[HSE06] MnSn₂S₄ (Imma, #74): theoretical energy band gap = 0.0 eV